Within r2SCAN meta-GGA, Hf5Fe4Ni [#123] is found to have an energy above the convex hull of 65 meV/atom, a cohesive energy per atom of 5.70 eV/atom, a total density of states (TDOS) at EF of 0.43 per eV per atom, a bare Sommerfeld coefficient of 10.1 mJ/(mol K²), a crystallographic density Dx of 12.53 g/cc and a heat of formation with spin-orbit effects included of -0.200 eV/atom.

Within r2SCAN+U, La2CoGaO6 [R-3] is found to have a CV,m at 50 K of 31 J/(mol K), a CV,m at 100 K of 84 J/(mol K), a CV,m at 200 K of 160 J/(mol K), a CV,m at 298 K of 198 J/(mol K), a CV,m at 600 K of 234 J/(mol K) and a CV,m at 1000 K of 244 J/(mol K).